LiTl2RuCl6 (P-3m1) was studied in r2SCAN+rVV10, where its ΔH_f equals -1.27 eV atom⁻¹.
Within r²SCAN, Sb-121 Mossbauer data on Cr4SbSe8 (R-3m) is found to have a Sb Mössbauer shift δ (w.r.t. InSb) of -6.86 mm/s, an electric quadrupole interaction parameter eQV_zz for antimony of 2.92 mm/s, an EFG V_zz (Sb) of -6.65 ×10²¹ V/m² and an EFG asymmetry (Sb) of 0.00.